compound	space group	theory	result
Ca4RhBi	C2/c	DFT-r2SCAN	elastic constant (C11) 57.4 GPa; elastic constant (C12) 12.3 GPa; elastic constant (C13) 16.1 GPa; elastic constant (C22) 53.4 GPa; elastic constant (C23) 16.9 GPa; elastic constant (C33) 65.3 GPa
SrCu2O3	Cmmm	r2SCAN+U+rVV10	shear modulus 52 GPa; Young's modulus 136 GPa
Cd2Rb3Cl2F5	#139	DFT-r2SCAN	distance to the next valence band 0.18 eV
Ca4Zn2In	R-3m	DFT-r2SCAN	reflectance (450 nm) 51 %; reflectance (550 nm) 59 %; reflectance (633 nm) 64 %; reflectance (650 nm) 68 %